| Compound | Space group | Functional | Remark | Net magnetic moment [μB per formula unit] |
|---|---|---|---|---|
| Ti2B3 | Cmcm, #63 | GGA-PBEsol | - | 0.00 |
| ScNiOsH6 | F-43m, #216 | r²SCAN | - | 0.00 |
| TlTi2Te4 | C2/m, #12 | r2SCAN+rVV10 | - | 0.00 |
| chalcopyrite ZnSnAs2 | I-42d | HSE | - | 0.00 |
| ScPtSi2 | Pnma, #62 | r²SCAN | - | 0.00 |
| CaMgAsH | P3m1 | r²SCAN | - | 0.00 |
| Nb4AlC3 MAX phase | - | r2SCAN+rVV10 | - | 0.00 |
| α-SrAl2O4 | - | r2SCANh | - | 0.00 |
| Fe2Co2B | Amm2, #38 | r²SCAN | the magnetic order is undecided | 8.73 |
| RuNbO4 | Cmmm, #65 | GGA-PBE | - | 1.00 |
| Ir2S3 | Pbcn | r²SCAN | - | 0.00 |
| K2ZnF4 | I4/mmm | r²SCAN | - | 0.00 |
| ScV3O6 | R3, #146 | DFT-LDA | other calculations of this phase find no net moment | 3.51 |
| Mn3PtAu2Sb3 | P3m1, #156 | DFT-LDA | another spin order may be lower | 13.53 |
| Sc2PdIn | Fm-3m, #225 | r²SCAN | - | 0.00 |
| YUO4 | P4/mmm, #123 | r²SCAN | - | 1.00 |
| Tb2CoGeO6 | R-3 | r2SCAN+rVV10 | 4f moments left out; the magnetic order is undecided | 3.0 |
| Fe21Ga7O40 | P1, #1 | r2SCAN+U | - | 61.00 |
| Pt2MnAl | I4/mmm, #139 | r²SCAN | - | 0.00 |
| Cs4CaNi3F12 | R-3m, #166 | r²SCAN | - | 6.0 |
| Zn2PI | I-42d, #122 | HSE | - | 0.00 |
| NbW2B | Cmcm, #63 | r²SCAN | - | 0.00 |
| NaInI2 | R-3m | r²SCAN | - | 0.00 |
| spinel MgGa2O4 | - | r²SCAN | - | 0.00 |